DFT results

1. Cu2CdSiSe4 (space group I-42m): r²SCAN (remark: signs depend on the cell's orientation) Pockels tensor component r41 (electronic part) 2.16 pm/V, Pockels tensor component r63 (electronic part) 2.21 pm/V